DFT results

Q: What does a learned potential give for melt-quenched amorphous Si0.18Sb0.16Te0.521Se0.139?
A: The density is 4.750 g/cm³, the number density is 28.041 atoms/nm³ and the mean coordination is 2.669.

Q: What does r2SCAN+U give for Li2FeSiO4 (Pmn21)?
A: The rms displacement along one axis at 0 K (Li) is 0.078 Å, the rms displacement along one axis at 0 K (Fe) is 0.045 Å, the rms displacement along one axis at 0 K (Si) is 0.042 Å and the rms displacement along one axis at 0 K (O) is 0.055 Å.

Task: estimate the hybrid DFT (HSE06) result for the hydrogen–molybdenum complex (H_{i}–Mo_{In}) in bixbyite indium oxide.
Answer: binding energy (positive if they attract) (Mo_In(+3) + H_i(+1) → Mo_In–H_i(+4)) -0.84 eV, binding energy (positive if they attract) (Mo_In(+2) + H_i(+1) → Mo_In–H_i(+3)) -0.58 eV and binding energy (positive if they attract) (Mo_In(+1) + H_i(+1) → Mo_In–H_i(+2)) -0.26 eV

Task: estimate the DFT (r2SCAN) result for Li6OsO6 (R-3, No. 148).
Answer: electrons per atom (filled shells, Os 5d) 5.1, band centre from the valence band top (filled shells, Os 5d) -5.39 eV, electrons per atom (filled shells, O 2p) 5.1 and band centre from the valence band top (filled shells, O 2p) -3.47 eV

Q: What does DFT (r2SCAN) give for Li3SmBi2 (P-3m1)?
A: The interband ε2 (3 eV) is 14 and the interband ε2 (5 eV) is 10.

Task: estimate the DFT (PBEsol) result for GaAl3As2Bi2 (P3m1, No. 156).
Answer: density of states within about 0.2 eV of the Fermi level 0.073 states/eV per atom, shear modulus (Hill average) 26.16 GPa, Young's modulus (Hill average) 67.37 GPa, elastic constant C11 88.86 GPa, elastic constant C12 39.69 GPa and elastic constant C13 26.60 GPa

Task: estimate the r2SCAN+rVV10 result for K2Li2SnTe4 (Fmm2, No. 42).
Answer: electron density of states mass 0.48 m_e, effective density of conduction states at 300 K 8.2e+18 per cm³, distance to the next conduction band 1.99 eV, hole mass 0.77 m_e, hole density of states mass 1.4 m_e and effective density of valence states at 300 K 4e+19 per cm³

Task: estimate the DFT (r2SCAN) result for Y2Pt3CuAl2 (P3m1, No. 156).
Answer: formation energy -1.09 eV/atom

Task: estimate the DFT (r2SCAN) result for Sc5Pt2Au (Pbam, No. 55).
Answer: resistivity times mean free path along worst axis 32.0 ×10⁻¹⁶ Ω m²

Q: What does DFT (r2SCAN) give for RhIrO4 (Cmmm, No. 65)?
A: The Curie Weiss temperature is 20 K.

Task: estimate the rVV10 result for CS2 (Cmce).
Answer: volume 24.6 Å³/atom

Task: estimate the r2SCAN + SOC result for LiFeBr4 (I-4).
Answer: magnetic anisotropy constant 0.039 MJ/m³ and magnetic anisotropy energy 0.043 meV per magnetic atom

Q: What does r2SCAN+rVV10 give for BaAgInP2 (C2/m, No. 12)?
A: The electron effective mass is 0.19 m_e.

Task: estimate the r2SCAN+rVV10 result for K3U2PuS6 (C2/m).
Answer: sizes of spin moments (with spin-orbit coupling, U) 2.35 μB, sizes of spin moments (with spin-orbit coupling, Pu) 4.72 μB and net spin moment (with spin-orbit coupling) 10.63 μB per formula unit

Q: What does hybrid DFT (HSE06) give for KGaO2 (I-42d)?
A: The theoretical band gap is 4.85 eV.

Q: What does r2SCAN+rVV10 give for FrCrP2S7 (C2)?
A: The mean spins with what they induce (Cr) is 3 μB.